Computed values

Compound; Space group; System; Method; Remark; Result
Li3Ag3CuF8; C2/m, monoclinic; -; r2SCAN+U; -; "mean Bader basin volume (Li) 2.9 Å³; mean Bader basin volume (Ag) 17.8 Å³; mean Bader basin volume (Cu) 8.4 Å³; mean Bader basin volume (F) 13.1 Å³"
orthorhombic BeSiN2; Pna21; interstitial Si; HSE06; -; "transition level above valence band (0/-1) 5.30 eV; transition level below conduction band (0/-1) 1.20 eV"
Ti4CoCu3; I4mm, tetragonal; (100) surface, 8.6 Å thick film; LDA; doubtful: it includes the strain energy of another functional's geometry; surface energy 2.0 J/m2
NbRuAl; P-6m2, hexagonal; -; PET-OMAD-S (machine-learned potential); -; "elastic constant C11 285.5 GPa; elastic constant C12 196.5 GPa; elastic constant C13 115.0 GPa; elastic constant C33 291.4 GPa; elastic constant C44 -3.19 GPa"
La6RuZn5; Immm, orthorhombic; -; r²SCAN; -; resistivity times mean free path along worst axis 23.3 ×10⁻¹⁶ Ω m²
BaRuZnP; P4/nmm, tetragonal; -; r²SCAN; -; "reflectance (450 nm) 34 %; reflectance (550 nm) 50 %; reflectance (633 nm) 51 %; reflectance (650 nm) 51 %"
Pd6CuGa; P4/mmm, tetragonal; -; r²SCAN; -; "states at the Fermi level per eV per atom of its element (Pd 4d) 1.06; states at the Fermi level per eV per atom of its element (Cu 3d) 0.24; states at the Fermi level per eV per atom of its element (Ga 4s) 0.18; states at the Fermi level per eV per atom of its element (Ga 4p) 0.18"
BaCaRu2Si2; P4mm; -; r²SCAN; -; "plasma frequency 2.38 eV; rms Fermi velocity 3.19 ×10⁵ m/s; resistivity times mean free path 29.1 ×10⁻¹⁶ Ω m²; lowest plasma frequency 2.37 eV; highest plasma frequency 2.39 eV; resistivity times mean free path along best axis 27.5 ×10⁻¹⁶ Ω m²"
Ta4CoP; I422, tetragonal; -; r²SCAN; -; "shear modulus 143 GPa; Young's modulus 359 GPa; Poisson ratio 0.26; density 14.7 g/cm³; hydrostatic bulk modulus 246 GPa; universal anisotropy index 0.01"
Zn3SiAs4; Pmn21, orthorhombic; -; r²SCAN; -; "plasma frequency 3.22 eV; rms Fermi velocity 4.32 ×10⁵ m/s; resistivity times mean free path 22.5 ×10⁻¹⁶ Ω m²; lowest plasma frequency 2.72 eV; highest plasma frequency 3.56 eV; resistivity times mean free path along best axis 18.3 ×10⁻¹⁶ Ω m²"
BaMgZn2In2; P-3m1, trigonal; -; r²SCAN; -; "plasma frequency 4.47 eV; rms Fermi velocity 6.81 ×10⁵ m/s; resistivity times mean free path 17.8 ×10⁻¹⁶ Ω m²; lowest plasma frequency 3.82 eV; highest plasma frequency 4.76 eV; resistivity times mean free path along best axis 16.4 ×10⁻¹⁶ Ω m²"
YbScRh2Te2; P-4m2, tetragonal; ε_biax = -1% in the (001) plane; MS2; -; density of states within about 0.2 eV of the Fermi level 0.545 states/eV per atom
wurtzstannite Cu2ZnSiSe4; -; holes; r2SCAN + SOC; The undoped crystal's own electrons and holes change the coefficient by 10 μV/K or more up to 10¹⁸ per cm³ at 900 K, and the second set's often at heavier doping and lower temperature too. Those values hang on the gap, and on giving electrons and holes the same relaxation time. r2SCAN usually makes a gap too narrow. HSE06 gives these bands a gap of 1.64 eV; highest power factor over relaxation time (with a coefficient of at least 100 microvolt per K, 300 K) 4.6 ×10¹⁰ W/(m K² s)
CuAu-type NaBi; -; -; r²SCAN; -; volume 28 Å³/atom
YSc2Mg; P4mm, tetragonal; -; r²SCAN; -; "width of hyperbolic range 0.00 eV; mean interband ε2 from 800 to 2500 nm 34"
TiTeSe4; P2/m, monoclinic; -; r2SCAN+rVV10 shifted to the HSE06 gap; -; "calculated onset above band gap 0.25 eV; onset of direct absorption at 10 per μm 1.05 eV; direct absorption at 589 nm 34 per μm; efficiency of an ideal solar cell 0.5 μm thick by direct absorption 14.0 %"
Rb4CaPu3O12; Im-3m, cubic; -; r²SCAN; -; "sizes of spin moments (with spin-orbit coupling, Pu) 1.81 μB; net spin moment (with spin-orbit coupling) 5.65 μB per formula unit"
Ta2NbC2; R-3m, rhombohedral; -; r²SCAN; -; "surface energy of the lowest termination of the easiest face 2.16 J/m²; work function of the lowest termination of the easiest face 4.05 eV"
RbYGeS3; P21/m, monoclinic; -; HSE06; -; "calculated least direct gap 1.85 eV; calculated band gap with spin-orbit coupling 1.74 eV"
CaFeZrNbO7; C2/c, monoclinic; -; r2SCAN+U; -; "hole mass (along c) 2.1 m_e; hole mass (normal to the bc plane) 15 m_e"
Cr(SeO3)F; P-1; at 300 K; r2SCAN+U; -; "lattice thermal conductivity 8.7 W/(m K); isotopically pure lattice thermal conductivity 8.8 W/(m K); lattice thermal conductivity in 100 nm grains 5.6 W/(m K); lattice thermal diffusivity 3.4 mm²/s; isochoric heat capacity 2.55 MJ/(m³ K); heat capacity weighted anharmonic linewidth percent of frequency 1.5"
YRh2B; Cmcm, orthorhombic; -; r²SCAN; elastically unstable; density 8.35 g/cm³
Ga2SnS4; Cccm, orthorhombic; -; r²SCAN; -; "electrons per atom (filled shells, S 3p) 4.6; band centre from the valence band top (filled shells, S 3p) -2.78 eV"
Y3Ga5O12; Ia-3d; -; r²SCAN; -; highest polar longitudinal frequency 717 cm-1
Tb3Mn3Ga2Si; P-62m; (0001) surface, ending in Mn3Ga2 over Tb3Si; r²SCAN; -; work function 4.0 eV
Al4Co5; I4/mmm, tetragonal; -; PBEsol; -; calculated band gap 0.0 eV
Ba2Cu(BO3)2; C2/m; -; r2SCAN+U; -; "mean Bader basin volume (Ba) 23.3 Å³; mean Bader basin volume (Cu) 11.5 Å³; mean Bader basin volume (B) 1.6 Å³; mean Bader basin volume (O) 14.8 Å³"
LaAlSn; P-6m2, hexagonal; -; r²SCAN; -; "interband ε2 (3 eV) 15; interband ε2 (5 eV) 8.1"
In2TiO5; Pnma, orthorhombic; In(i); HSE06; -; "transition level above valence band (+3/+1) 3.50 eV; transition level below conduction band (+3/+1) 0.19 eV"
SrCaMg4Al4N8; P1, triclinic; ε_biax = +2.25% in the (001) plane; GLLB-SC; -; calculated band gap 4.3 eV
Nb6Mo3Rh; P21/m, monoclinic; -; r²SCAN; -; "mean Bader basin volume (Nb) 15.5 Å³; mean Bader basin volume (Mo) 18.4 Å³; mean Bader basin volume (Rh) 19.9 Å³"
K6SrBr8; Fm-3m, cubic; -; r2SCAN+rVV10; -; "energy above hull 17 meV/atom; cohesive energy 3.35 eV/atom; density 2.86 g/cm³"